With DFT-HSE06, we obtain for the vacancy–H complex (v_In–H_i) in bixbyite In2O3 in Ia-3, no. 206 (remark: the host may rearrange around v_In–H_i(+1)) an E_bind for v_In^{0} + H_i^{1+} ⇌ (v_In–H_i)^{1+} (energy cost of separating the pair) of 1.30 eV.

Calculations on the H–O complex (H_i–O_i) in ferroelectric orthorhombic HfO2 with DFT-r2SCAN yield an E_bind for H_i^{1+} + O_i^{0} ⇌ (H_i–O_i)^{1+} (energy cost of separating the pair) of 0.06 eV, an E_bind for H_i^{1+} + O_i^{2-} ⇌ (H_i–O_i)^{1-} (energy cost of separating the pair) of 0.81 eV and an E_bind for H_i^{1-} + O_i^{2-} ⇌ (H_i–O_i)^{3-} (energy cost of separating the pair) of 0.40 eV.